crystal & space group & theory & remark & total spin moment per formula unit [μB] \\
\hline
LiHo(CN$_{2}$)$_{2}$ & Pnnm, no. 58 & r2SCAN+rVV10 & 4f moments left out & 0.00 \\